{"formula": "Ag2Se (silver selenide)", "sg": "Pn-3m", "xc": "WC", "unit cell volume [Å³]": 175.4, "number of formula units Z": 2}
{"formula": "SrNi4O8", "sg": "R-3m", "xc": "MACE-MPA-0 (machine-learned potential)", "cell volume V (hexagonal axes) [Å³]": 500.2, "number of formula units Z": 3}
{"formula": "Rb2PdF6", "sg": "P-3m1", "xc": "PBEsol", "cell volume V [Å³]": 146.0, "number of formula units Z": 1}
{"formula": "Sc3InZn2N2", "sg": "Amm2", "xc": "r2SCAN", "volume of the unit cell [Å³]": 251.9, "number of atoms in the cell": 16, "volume per atom [Å³]": 15.74}